RhCaGe3 (Cmmm) / DFT (r2SCAN) / wavelength at the reflectance minimum: 520 nm / reflectivity at the dip wavelength: 38 %
ScCu2Bi2O4Te2 (I4/mmm) / r2SCAN+rVV10 / wavelength at the reflectance minimum: 740 nm / reflectivity at the dip wavelength: 14 %
Zn3Cu4 (I4/mmm) / DFT (r2SCAN) / wavelength at the reflectance minimum: 440 nm / reflectivity at the dip wavelength: 36 %
Ga3YSr (Cmcm) / DFT (r2SCAN) / wavelength at the reflectance minimum: 490 nm / reflectivity at the dip wavelength: 38 %
ZnMg2Ba (R3m) / DFT (r2SCAN) / wavelength at the reflectance minimum: 610 nm / reflectivity at the dip wavelength: 48 %
Zn5Ca (Pnma) / DFT (r2SCAN) / wavelength at the reflectance minimum: 720 nm / reflectivity at the dip wavelength: 59 %
AgHfMgSc (P4mm) / DFT (r2SCAN) / wavelength at the reflectance minimum: 540 nm / reflectivity at the dip wavelength: 55 %
Ir4Cu3CaO12 (Im-3) / DFT (r2SCAN) / wavelength at the reflectance minimum: 740 nm / reflectivity at the dip wavelength: 19 %